formula & space group & theory & remark & result \\
\hline
Eu1 Nb2 O6 Sr1 & Cmmm, orthorhombic & r²SCAN & - & conventional cell volume 260.8 Å³; number of formula units Z 2 \\
BeOsSi & I4mm & SG4 & - & conventional cell volume (Z = 2) 67.41 Å³ \\
Ca3 Pb1 S4 & I-43m, cubic & r²SCAN & - & conventional cell volume 1542 Å³; number of formula units Z 8 \\
Ga1 K1 S1 Se1 & C2/m, monoclinic & r2SCAN+rVV10 & - & conventional cell volume (Z = 4) 409.3 Å³; volume per atom 25.58 Å³ \\
Co1 Rh1 & R-3m, rhombohedral & LDA & not the ground state & conventional cell volume (hexagonal axes) 70.63 Å³; number of formula units Z 3 \\
Mo2 Sc1 Ta1 & P2/m, monoclinic & PET-OMAD-S (machine-learned potential) & - & conventional cell volume (Z = 1) 67.13 Å³ \\
Hg1 P2 & P6$_{3}$/mmc, hexagonal & r2SCAN+D3(BJ) & - & conventional cell volume (6 atoms) 134.8 Å³ \\
Al3 Au1 Ba1 & I4mm, tetragonal & r²SCAN & - & conventional cell volume 229.7 Å³; number of formula units Z 2 \\
N2 Ti1 Zr2 & C2/m, monoclinic & r2SCAN+rVV10 & - & conventional cell volume 268.2 Å³; number of atoms in the cell 20; volume per atom 13.41 Å³ \\
Ag2TiCrS4 & P2/m & r²SCAN & doubtful & conventional cell volume (8 atoms) 156.6 Å³ \\
AlSnO3 & P-31m & LDA & - & conventional cell volume 132.7 Å³; number of formula units Z 2 \\
delafossite CuInO$_{2}$ & - & HSE & - & conventional cell volume (hexagonal axes, 12 atoms) 164.5 Å³ \\